DFT results

P-type transport in B1 MgSe was studied in HSE06 + spin-orbit coupling, where its peak relaxation-time-normalized power factor at 300 K with S at least 100 μV K⁻¹ in absolute value equals 11 ×10¹⁰ W/(m K² s).
P-type transport in TiRuIrIn in F-43m was studied in r²SCAN + spin-orbit coupling (remark: The undoped crystal's own electrons and holes change the coefficient by 10 μV/K or more up to 10²⁰ per cm³ at 300 K, up to 10²⁰ at 600 K and up to 10²⁰ at 900 K, and the second set's often at heavier doping and lower temperature too. Those values, of which some even have their sign reversed, hang on the overlap, and on giving electrons and holes the same relaxation time. HSE06 gives these bands a gap of 0.26 eV), where its maximum PF/τ at 300 K equals 3.9 ×10¹⁰ W/(m K² s), its maximum PF/τ at 600 K equals 12 ×10¹⁰ W/(m K² s) and its maximum PF/τ at 900 K equals 21 ×10¹⁰ W/(m K² s).
Electrons in Y4AgBiS8 in R3m was studied in HSE06 + spin-orbit coupling, where its maximum PF/τ at 300 K equals 5.5 ×10¹⁰ W/(m K² s), its maximum PF/τ at 600 K equals 15 ×10¹⁰ W/(m K² s) and its maximum PF/τ at 900 K equals 22 ×10¹⁰ W/(m K² s).
P-type transport in Sc2(SeO3)2(SeO4) in P2_1/c was studied in hybrid DFT (HSE06) (remark: The holes are so heavy that they may hop rather than move in bands, which the calculation assumes), where its maximum PF/τ at 300 K equals 6.7 ×10¹⁰ W/(m K² s), its maximum PF/τ at 600 K equals 7.0 ×10¹⁰ W/(m K² s) and its maximum PF/τ at 900 K equals 6.6 ×10¹⁰ W/(m K² s).
Within r²SCAN + spin-orbit coupling, p-type transport in Zr3O3N2 in Cm is found to have a maximum PF/τ at 300 K of 22 ×10¹⁰ W/(m K² s), a maximum PF/τ at 600 K of 28 ×10¹⁰ W/(m K² s) and a maximum PF/τ at 900 K of 28 ×10¹⁰ W/(m K² s).
Within HSE06 + spin-orbit coupling, negative charge carriers (e⁻) in YbPo in Fm-3m is found to have a maximum PF/τ at 300 K of 9.2 ×10¹⁰ W/(m K² s), a maximum PF/τ at 600 K of 24 ×10¹⁰ W/(m K² s) and a maximum PF/τ at 900 K of 44 ×10¹⁰ W/(m K² s).
Within r²SCAN + spin-orbit coupling, negative charge carriers (e⁻) in PtSO4 in P4_2/m (remark: The electrons are so heavy that they may hop rather than move in bands, which the calculation assumes) is found to have a maximum PF/τ at 300 K of 9.4 ×10¹⁰ W/(m K² s), a maximum PF/τ at 600 K of 12 ×10¹⁰ W/(m K² s) and a maximum PF/τ at 900 K of 11 ×10¹⁰ W/(m K² s).
Within HSE06 + spin-orbit coupling, p-type transport in Li4SrP2 in R-3m is found to have a maximum PF/τ at 300 K of 8.6 ×10¹⁰ W/(m K² s), a maximum PF/τ at 600 K of 22 ×10¹⁰ W/(m K² s) and a maximum PF/τ at 900 K of 38 ×10¹⁰ W/(m K² s).
Holes in La4Ti3O12 in R-3 was studied in HSE06 + spin-orbit coupling, where its maximum PF/τ at 300 K equals 19 ×10¹⁰ W/(m K² s), its maximum PF/τ at 600 K equals 25 ×10¹⁰ W/(m K² s) and its maximum PF/τ at 900 K equals 27 ×10¹⁰ W/(m K² s).
Within HSE06 + spin-orbit coupling, negative charge carriers (e⁻) in KLiYF5 in P2_1/c is found to have a maximum PF/τ at 300 K of 3.3 ×10¹⁰ W/(m K² s), a maximum PF/τ at 600 K of 9.4 ×10¹⁰ W/(m K² s) and a maximum PF/τ at 900 K of 16 ×10¹⁰ W/(m K² s).
Within HSE06 + spin-orbit coupling, p-type transport in ordered Mg0.5Zn0.5Se in Pna2_1 is found to have a maximum PF/τ at 300 K of 7.0 ×10¹⁰ W/(m K² s), a maximum PF/τ at 600 K of 19 ×10¹⁰ W/(m K² s) and a maximum PF/τ at 900 K of 32 ×10¹⁰ W/(m K² s).
Within HSE06 + spin-orbit coupling, electrons in Ba4Te3Se in Cmmm is found to have a maximum PF/τ at 300 K of 10 ×10¹⁰ W/(m K² s), a maximum PF/τ at 600 K of 28 ×10¹⁰ W/(m K² s) and a maximum PF/τ at 900 K of 52 ×10¹⁰ W/(m K² s).
Negative charge carriers (e⁻) in hexagonal WSi2 was studied in r²SCAN + spin-orbit coupling (remark: The undoped crystal's own electrons and holes change the coefficient by 10 μV/K or more up to 10¹⁹ per cm³ at 300 K, up to 10²⁰ at 600 K and up to 10²⁰ at 900 K, and the second set's often at heavier doping and lower temperature too. Those values, of which some even have their sign reversed, hang on the gap, and on giving electrons and holes the same relaxation time. HSE06 gives these bands a gap of 0.41 eV), where its maximum PF/τ at 300 K equals 20 ×10¹⁰ W/(m K² s), its maximum PF/τ at 600 K equals 53 ×10¹⁰ W/(m K² s) and its maximum PF/τ at 900 K equals 77 ×10¹⁰ W/(m K² s).
P-type transport in ordered SnSe0.25S0.75 in Pm was studied in HSE06 + spin-orbit coupling, where its maximum PF/τ at 300 K equals 6.1 ×10¹⁰ W/(m K² s) and its maximum PF/τ at 900 K equals 29 ×10¹⁰ W/(m K² s).
Within HSE06 + spin-orbit coupling, negative charge carriers (e⁻) in ScAlSe3 in Ama2 is found to have a maximum PF/τ at 300 K of 12 ×10¹⁰ W/(m K² s), a maximum PF/τ at 600 K of 32 ×10¹⁰ W/(m K² s) and a maximum PF/τ at 900 K of 47 ×10¹⁰ W/(m K² s).
Negative charge carriers (e⁻) in TeS2 in C2 was studied in r²SCAN + spin-orbit coupling (remark: The undoped crystal's own electrons and holes change the coefficient by 10 μV/K or more up to 10¹⁸ per cm³ at 900 K, and the second set's often at heavier doping and lower temperature too. Those values hang on the gap, and on giving electrons and holes the same relaxation time. r2SCAN usually makes a gap too narrow. HSE06 gives these bands a gap of 1.77 eV), where its maximum PF/τ at 300 K equals 9.4 ×10¹⁰ W/(m K² s), its maximum PF/τ at 600 K equals 32 ×10¹⁰ W/(m K² s) and its maximum PF/τ at 900 K equals 58 ×10¹⁰ W/(m K² s).
Negative charge carriers (e⁻) in rhombohedral BS was studied in HSE06 + spin-orbit coupling, where its maximum PF/τ at 300 K equals 52 ×10¹⁰ W/(m K² s), its maximum PF/τ at 600 K equals 120 ×10¹⁰ W/(m K² s) and its maximum PF/τ at 900 K equals 180 ×10¹⁰ W/(m K² s).
Negative charge carriers (e⁻) in PdSeO4 in C2/c was studied in HSE06 + spin-orbit coupling, where its maximum PF/τ at 300 K equals 19 ×10¹⁰ W/(m K² s), its maximum PF/τ at 600 K equals 27 ×10¹⁰ W/(m K² s) and its maximum PF/τ at 900 K equals 29 ×10¹⁰ W/(m K² s).
P-type transport in CaIn2O4 in Pnma was studied in r²SCAN + spin-orbit coupling, where its maximum PF/τ at 300 K equals 22 ×10¹⁰ W/(m K² s), its maximum PF/τ at 600 K equals 29 ×10¹⁰ W/(m K² s) and its maximum PF/τ at 900 K equals 29 ×10¹⁰ W/(m K² s).
Negative charge carriers (e⁻) in Nb3Sb2Te5 in I-43m was studied in HSE06 + spin-orbit coupling, where its maximum PF/τ at 300 K equals 10 ×10¹⁰ W/(m K² s), its maximum PF/τ at 600 K equals 16 ×10¹⁰ W/(m K² s) and its maximum PF/τ at 900 K equals 18 ×10¹⁰ W/(m K² s).
Within r²SCAN + spin-orbit coupling, p-type transport in BaLa2PtO5 in P4/mbm is found to have a maximum PF/τ at 300 K of 9.6 ×10¹⁰ W/(m K² s), a maximum PF/τ at 600 K of 15 ×10¹⁰ W/(m K² s) and a maximum PF/τ at 900 K of 14 ×10¹⁰ W/(m K² s).
Negative charge carriers (e⁻) in K3ReO2(CN)4 in P-1 was studied in r²SCAN + spin-orbit coupling (remark: The electrons are so heavy that they may hop rather than move in bands, which the calculation assumes), where its maximum PF/τ at 300 K equals 2.6 ×10¹⁰ W/(m K² s), its maximum PF/τ at 600 K equals 1.6 ×10¹⁰ W/(m K² s) and its maximum PF/τ at 900 K equals 1.2 ×10¹⁰ W/(m K² s).
Holes in La2Si3O9 in P63/m was studied in HSE06 + spin-orbit coupling, where its maximum PF/τ at 300 K equals 11 ×10¹⁰ W/(m K² s), its maximum PF/τ at 600 K equals 17 ×10¹⁰ W/(m K² s) and its maximum PF/τ at 900 K equals 18 ×10¹⁰ W/(m K² s).
Within HSE06 + spin-orbit coupling, negative charge carriers (e⁻) in Ba6BiP3 in P2_1/m is found to have a maximum PF/τ at 300 K of 6.6 ×10¹⁰ W/(m K² s), a maximum PF/τ at 600 K of 14 ×10¹⁰ W/(m K² s) and a maximum PF/τ at 900 K of 17 ×10¹⁰ W/(m K² s).
Electrons in FeSi in Pm-3m was studied in r²SCAN + spin-orbit coupling (remark: The undoped crystal's own electrons and holes change the coefficient by 10 μV/K or more up to 10²¹ per cm³ at 300 K, up to 10²¹ at 600 K and up to 10²¹ at 900 K, and the second set's often at heavier doping and lower temperature too. Those values, of which some even have their sign reversed, hang on the overlap, and on giving electrons and holes the same relaxation time), where its maximum PF/τ at 300 K equals 3.3 ×10¹⁰ W/(m K² s) and its maximum PF/τ at 600 K equals 0.61 ×10¹⁰ W/(m K² s).
Electrons in Ag2CdGeS4 in Pna21 was studied in r²SCAN + spin-orbit coupling, where its maximum PF/τ at 300 K equals 1.6 ×10¹⁰ W/(m K² s), its maximum PF/τ at 600 K equals 4.5 ×10¹⁰ W/(m K² s) and its maximum PF/τ at 900 K equals 7.9 ×10¹⁰ W/(m K² s).
P-type transport in Y2BeO4 in Pnma was studied in r²SCAN + spin-orbit coupling, where its maximum PF/τ at 300 K equals 6.8 ×10¹⁰ W/(m K² s), its maximum PF/τ at 600 K equals 15 ×10¹⁰ W/(m K² s) and its maximum PF/τ at 900 K equals 19 ×10¹⁰ W/(m K² s).
P-type transport in Ca6Ge2NF in Fm-3m was studied in r²SCAN + spin-orbit coupling (remark: The undoped crystal's own electrons and holes change the coefficient by 10 μV/K or more up to 10¹⁸ per cm³ at 600 K and up to 10¹⁹ at 900 K, and the second set's often at heavier doping and lower temperature too. Those values hang on the gap, and on giving electrons and holes the same relaxation time. r2SCAN usually makes a gap too narrow. HSE06 gives these bands a gap of 0.66 eV), where its peak relaxation-time-normalized power factor at 300 K with S at least 100 μV K⁻¹ in absolute value equals 5.8 ×10¹⁰ W/(m K² s) and its peak relaxation-time-normalized power factor at 600 K with S at least 100 μV K⁻¹ in absolute value equals 22 ×10¹⁰ W/(m K² s).
Within r²SCAN + spin-orbit coupling, negative charge carriers (e⁻) in KZn4P3 in R-3m (remark: The undoped crystal's own electrons and holes change the coefficient by 10 μV/K or more up to 10¹⁸ per cm³ at 600 K and up to 10¹⁹ at 900 K, and the second set's often at heavier doping and lower temperature too. Those values hang on the gap, and on giving electrons and holes the same relaxation time. r2SCAN usually makes a gap too narrow. HSE06 gives these bands a gap of 1.17 eV) is found to have a maximum PF/τ at 300 K of 34 ×10¹⁰ W/(m K² s), a maximum PF/τ at 600 K of 65 ×10¹⁰ W/(m K² s) and a maximum PF/τ at 900 K of 91 ×10¹⁰ W/(m K² s).
Electrons in Ca3Ga2N4 in C2/c was studied in r²SCAN + spin-orbit coupling, where its peak relaxation-time-normalized power factor at 300 K with S at least 100 μV K⁻¹ in absolute value equals 2.1 ×10¹⁰ W/(m K² s), its peak relaxation-time-normalized power factor at 600 K with S at least 100 μV K⁻¹ in absolute value equals 6.1 ×10¹⁰ W/(m K² s) and its peak relaxation-time-normalized power factor at 900 K with S at least 100 μV K⁻¹ in absolute value equals 23 ×10¹⁰ W/(m K² s).
P-type transport in Th2O(PO4)2 in Cmce was studied in r²SCAN + spin-orbit coupling, where its maximum PF/τ at 300 K equals 5.3 ×10¹⁰ W/(m K² s), its maximum PF/τ at 600 K equals 9.5 ×10¹⁰ W/(m K² s) and its maximum PF/τ at 900 K equals 11 ×10¹⁰ W/(m K² s).
Electrons in Ba2SrIn2As4 in C2/m was studied in r²SCAN + spin-orbit coupling (remark: The undoped crystal's own electrons and holes change the coefficient by 10 μV/K or more up to 10¹⁸ per cm³ at 600 K and up to 10¹⁹ at 900 K, and the second set's often at heavier doping and lower temperature too. Those values hang on the gap, and on giving electrons and holes the same relaxation time. r2SCAN usually makes a gap too narrow. HSE06 gives these bands a gap of 0.73 eV), where its maximum PF/τ at 300 K equals 9.5 ×10¹⁰ W/(m K² s), its maximum PF/τ at 600 K equals 24 ×10¹⁰ W/(m K² s) and its maximum PF/τ at 900 K equals 35 ×10¹⁰ W/(m K² s).